DFT results

Calculations on NbCo4Al [F-43m] (+1.5% [001] uniaxial strain) with LAK yield a mean density of states in a window of roughly ±0.2 eV centred on E_F of 1.143 states/eV per atom.